TiPt2Ni (I4/mmm) by LDA → conventional cell volume 107.4 Å³, number of formula units Z 2
nickel(II) perchlorate (Ni(ClO4)2) (Pa-3, No. 205) by r²SCAN+U → conventional cell volume 505.1 Å³, number of atoms in the cell 44, volume per atom 11.48 Å³
B2 ScAl (Pm-3m) by HSE06 → conventional cell volume 38.14 Å³, number of atoms in the cell 2
V2PdSi2 (vanadium palladium silicide) (P4/mbm, No. 127) by r2SCAN → conventional cell volume 133.3 Å³, number of atoms in the cell 10
CaAl5P3 (calcium aluminum phosphide) (R3m, No. 160) by r2SCAN → conventional cell volume (hexagonal axes) 592.6 Å³, number of formula units Z 3, volume per atom 21.95 Å³
SrCaCuO3 (strontium calcium copper oxide) (Imm2, No. 44) by r²SCAN+U → conventional cell volume (Z = 2) 161.9 Å³
In5GaN3As3 (P3m1) by r2SCAN → conventional cell volume 204.2 Å³, number of formula units Z 1
LaPt2GeSi (Pmm2, No. 25) by PET-MAD-S 1.6 (machine-learned potential) → conventional cell volume (10 atoms) 188.7 Å³, volume per atom 18.87 Å³
La6MnZnN2 (I4/mmm) by MACE-MPA-0 (machine-learned potential) → conventional cell volume 493.7 Å³, number of formula units Z 2, volume per atom 24.68 Å³
Sr5PbSe6 (strontium lead selenide) (P-31m, No. 162) by r2SCAN → conventional cell volume 373.1 Å³, number of formula units Z 1, volume per atom 31.09 Å³
PtCoGeSi (Pm, No. 6) by PBE → conventional cell volume 114.6 Å³, number of formula units Z 2
HfV2C (hafnium vanadium carbide) (I4/mmm, No. 139) by r2SCAN → conventional cell volume (Z = 2) 109.4 Å³, volume per atom 13.67 Å³